titanium vanadium aluminum nitride Ti₃VAl₂N₂ (P3m1), (112̄0) surface plane, 4.4 Å thin film
functional: LDA
remark: doubtful: it includes the strain energy of another functional's geometry
surface formation energy: 2.5 J/m2

CuAg₂SbTe₄ (I4̄2m), (100) surface plane, 9.3 Å thin film
functional: HSE06
remark: doubtful: it includes the strain energy of another functional's geometry
surface formation energy: 0.4 J/m2

barium silver oxide Ba₂AgO₄ (I4/mmm), (001) surface plane, 19.3 Å thin film
functional: r2SCAN+rVV10
remark: doubtful: it includes the strain energy of another functional's geometry
surface formation energy: 0.7 J/m2

Mo2Rh2Pt5 (C2/m), (100) surface, 12.4 Å film
functional: r2SCAN
surface formation energy: 2.3 J/m2

copper iron fluoride CuFeF₆ (R32), (101̄4) surface plane
functional: r2SCAN+U
remark: may be polar
surface formation energy: 0.8 J/m2

lead tin sulfide Pb₃SnS₄ (C2/m), (010) surface plane, 8.3 Å thin film
functional: r2SCAN
surface formation energy: 0.2 J/m2

AlTi4N3 (P63/mmc), (10-10) surface, ending in AlTi2N2 over Ti4N2
functional: r2SCAN
surface formation energy: 2.7 J/m2

GeSiSe₃ (C2/m), (100) surface plane
functional: r2SCAN+D4
surface formation energy: 0.2 J/m2